Simulation summary

We ran HSE06 + SOC on electrons in L12 ZrPt3 [Pm-3m] and found that its maximum power factor divided by relaxation time at room temperature is 3.3 ×10¹⁰ W/(m K² s), its maximum power factor divided by relaxation time at 600 K is 7.1 ×10¹⁰ W/(m K² s) and its maximum power factor divided by relaxation time at 900 K is 11 ×10¹⁰ W/(m K² s).
When electrons in PdGeO4 [C2/m] is calculated with r2SCAN + SOC, the maximum power factor divided by relaxation time at room temperature is 15 ×10¹⁰ W/(m K² s), the maximum power factor divided by relaxation time at 600 K is 51 ×10¹⁰ W/(m K² s) and the maximum power factor divided by relaxation time at 900 K is 77 ×10¹⁰ W/(m K² s).
We ran r2SCAN + SOC on electrons in SnTeSe4 [C2/m] (remark: The undoped crystal's own electrons and holes change the coefficient by 10 μV/K or more up to 10¹⁸ per cm³ at 300 K, up to 10¹⁹ at 600 K and up to 10²⁰ at 900 K, and the second set's often at heavier doping and lower temperature too. Those values hang on the gap, and on giving electrons and holes the same relaxation time. r2SCAN usually makes a gap too narrow. HSE06 gives these bands a gap of 0.47 eV) and found that its highest power factor normalised by the relaxation time at room temperature with a Seebeck coefficient of magnitude no less than 100 microvolts per K is 7.0 ×10¹⁰ W/(m K² s).
We ran HSE06 + SOC on electrons in Cu2HgSnSe3S [Cm] and found that its highest power factor normalised by the relaxation time at 600 K with a Seebeck coefficient of magnitude no less than 100 microvolts per K is 2.9 ×10¹⁰ W/(m K² s) and its highest power factor normalised by the relaxation time at 900 K with a Seebeck coefficient of magnitude no less than 100 microvolts per K is 5.8 ×10¹⁰ W/(m K² s).
We ran r2SCAN + SOC on hole transport in BiCuSe2 [#62] (remark: The undoped crystal's own electrons and holes change the coefficient by 10 μV/K or more up to 10¹⁹ per cm³ at 600 K and up to 10²⁰ at 900 K, and the second set's often at heavier doping and lower temperature too. Those values, of which some even have their sign reversed, hang on the gap, and on giving electrons and holes the same relaxation time. r2SCAN usually makes a gap too narrow) and found that its maximum power factor divided by relaxation time at room temperature is 8.8 ×10¹⁰ W/(m K² s), its maximum power factor divided by relaxation time at 600 K is 27 ×10¹⁰ W/(m K² s) and its maximum power factor divided by relaxation time at 900 K is 42 ×10¹⁰ W/(m K² s).
We ran r2SCAN + SOC on n-type carriers in AgGaP2S6 [#5] and found that its maximum power factor divided by relaxation time at room temperature is 5.6 ×10¹⁰ W/(m K² s), its maximum power factor divided by relaxation time at 600 K is 11 ×10¹⁰ W/(m K² s) and its maximum power factor divided by relaxation time at 900 K is 16 ×10¹⁰ W/(m K² s).
When hole transport in CsNaTiO3 [#63] is calculated with r2SCAN + SOC, the maximum power factor divided by relaxation time at room temperature is 22 ×10¹⁰ W/(m K² s), the maximum power factor divided by relaxation time at 600 K is 39 ×10¹⁰ W/(m K² s) and the maximum power factor divided by relaxation time at 900 K is 50 ×10¹⁰ W/(m K² s).
When hole transport in chalcopyrite InAlAs2 is calculated with r2SCAN + SOC, the highest power factor normalised by the relaxation time at room temperature with a Seebeck coefficient of magnitude no less than 100 microvolts per K is 7.4 ×10¹⁰ W/(m K² s) and the highest power factor normalised by the relaxation time at 600 K with a Seebeck coefficient of magnitude no less than 100 microvolts per K is 33 ×10¹⁰ W/(m K² s).
When hole transport in Ca2ZrTiO6 [#14] is calculated with r2SCAN + SOC, the maximum power factor divided by relaxation time at room temperature is 19 ×10¹⁰ W/(m K² s), the maximum power factor divided by relaxation time at 600 K is 29 ×10¹⁰ W/(m K² s) and the maximum power factor divided by relaxation time at 900 K is 33 ×10¹⁰ W/(m K² s).
When n-type carriers in silver niobate [#63] is calculated with HSE06 + SOC, the maximum power factor divided by relaxation time at room temperature is 22 ×10¹⁰ W/(m K² s), the maximum power factor divided by relaxation time at 600 K is 60 ×10¹⁰ W/(m K² s) and the maximum power factor divided by relaxation time at 900 K is 98 ×10¹⁰ W/(m K² s).
When hole transport in TlHP2O7 [#14] is calculated with r2SCAN + SOC (remark: The holes are so heavy that they may hop rather than move in bands, which the calculation assumes), the maximum power factor divided by relaxation time at room temperature is 9.7 ×10¹⁰ W/(m K² s), the maximum power factor divided by relaxation time at 600 K is 9.8 ×10¹⁰ W/(m K² s) and the maximum power factor divided by relaxation time at 900 K is 9.6 ×10¹⁰ W/(m K² s).
When holes in CaAgSeF [P4/nmm] is calculated with r2SCAN + SOC, the maximum power factor divided by relaxation time at room temperature is 16 ×10¹⁰ W/(m K² s), the maximum power factor divided by relaxation time at 600 K is 39 ×10¹⁰ W/(m K² s) and the maximum power factor divided by relaxation time at 900 K is 57 ×10¹⁰ W/(m K² s).
We ran r2SCAN + SOC on electrons in Sr5Mo2N7 [P-1] and found that its maximum power factor divided by relaxation time at room temperature is 6.8 ×10¹⁰ W/(m K² s), its maximum power factor divided by relaxation time at 600 K is 12 ×10¹⁰ W/(m K² s) and its maximum power factor divided by relaxation time at 900 K is 14 ×10¹⁰ W/(m K² s).
When hole transport in BaSr3Sb2O [#107] is calculated with HSE06 + SOC, the maximum power factor divided by relaxation time at room temperature is 5.1 ×10¹⁰ W/(m K² s), the maximum power factor divided by relaxation time at 600 K is 10 ×10¹⁰ W/(m K² s) and the maximum power factor divided by relaxation time at 900 K is 16 ×10¹⁰ W/(m K² s).
We ran HSE06 + SOC on hole transport in KNa2AuO2 [#58] (remark: The holes are so heavy that they may hop rather than move in bands, which the calculation assumes) and found that its maximum power factor divided by relaxation time at room temperature is 6.8 ×10¹⁰ W/(m K² s), its maximum power factor divided by relaxation time at 600 K is 5.7 ×10¹⁰ W/(m K² s) and its maximum power factor divided by relaxation time at 900 K is 5.2 ×10¹⁰ W/(m K² s).
When n-type carriers in Zn3GaB6PO12 [#160] is calculated with HSE06 + SOC, the highest power factor normalised by the relaxation time at 600 K with a Seebeck coefficient of magnitude no less than 100 microvolts per K is 8.3 ×10¹⁰ W/(m K² s).
We ran HSE06 + SOC on holes in AuSbF6 [Fm-3m] and found that its maximum power factor divided by relaxation time at room temperature is 27 ×10¹⁰ W/(m K² s), its maximum power factor divided by relaxation time at 600 K is 30 ×10¹⁰ W/(m K² s) and its maximum power factor divided by relaxation time at 900 K is 28 ×10¹⁰ W/(m K² s).
We ran r2SCAN + SOC on n-type carriers in Bi2TeO6 [#64] and found that its maximum power factor divided by relaxation time at room temperature is 2.7 ×10¹⁰ W/(m K² s), its maximum power factor divided by relaxation time at 600 K is 7.3 ×10¹⁰ W/(m K² s) and its maximum power factor divided by relaxation time at 900 K is 14 ×10¹⁰ W/(m K² s).
We ran HSE06 + SOC on n-type carriers in thorium germanate [#141] and found that its maximum power factor divided by relaxation time at room temperature is 2.9 ×10¹⁰ W/(m K² s), its maximum power factor divided by relaxation time at 600 K is 8.2 ×10¹⁰ W/(m K² s) and its maximum power factor divided by relaxation time at 900 K is 14 ×10¹⁰ W/(m K² s).
We ran r2SCAN + SOC on hole transport in SrCuTeF [#129] and found that its highest power factor normalised by the relaxation time at room temperature with a Seebeck coefficient of magnitude no less than 100 microvolts per K is 5.6 ×10¹⁰ W/(m K² s) and its highest power factor normalised by the relaxation time at 600 K with a Seebeck coefficient of magnitude no less than 100 microvolts per K is 19 ×10¹⁰ W/(m K² s).
We ran r2SCAN + SOC on hole transport in Na3As-type rubidium antimonide (remark: The undoped crystal's own electrons and holes change the coefficient by 10 μV/K or more up to 10¹⁹ per cm³ at 600 K and up to 10²⁰ at 900 K, and the second set's often at heavier doping and lower temperature too. Those values, of which some even have their sign reversed, hang on the gap, and on giving electrons and holes the same relaxation time. r2SCAN usually makes a gap too narrow. HSE06 gives these bands a gap of 0.59 eV) and found that its maximum power factor divided by relaxation time at room temperature is 17 ×10¹⁰ W/(m K² s), its maximum power factor divided by relaxation time at 600 K is 16 ×10¹⁰ W/(m K² s) and its maximum power factor divided by relaxation time at 900 K is 13 ×10¹⁰ W/(m K² s).
We ran r2SCAN + SOC on hole transport in BaAgF5 [#2] (remark: The undoped crystal's own electrons and holes change the coefficient by 10 μV/K or more up to 10¹⁸ per cm³ at 900 K, and the second set's often at heavier doping and lower temperature too. Those values hang on the gap, and on giving electrons and holes the same relaxation time. r2SCAN usually makes a gap too narrow. HSE06 gives these bands a gap of 2.98 eV) and found that its maximum power factor divided by relaxation time at room temperature is 14 ×10¹⁰ W/(m K² s), its maximum power factor divided by relaxation time at 600 K is 14 ×10¹⁰ W/(m K² s) and its maximum power factor divided by relaxation time at 900 K is 12 ×10¹⁰ W/(m K² s).
We ran r2SCAN + SOC on hole transport in GaOF [#92] and found that its maximum power factor divided by relaxation time at room temperature is 8.4 ×10¹⁰ W/(m K² s), its maximum power factor divided by relaxation time at 600 K is 18 ×10¹⁰ W/(m K² s) and its maximum power factor divided by relaxation time at 900 K is 20 ×10¹⁰ W/(m K² s).
When hole transport in β-silicon triboride is calculated with r2SCAN + SOC, the maximum power factor divided by relaxation time at room temperature is 14 ×10¹⁰ W/(m K² s), the maximum power factor divided by relaxation time at 600 K is 38 ×10¹⁰ W/(m K² s) and the maximum power factor divided by relaxation time at 900 K is 56 ×10¹⁰ W/(m K² s).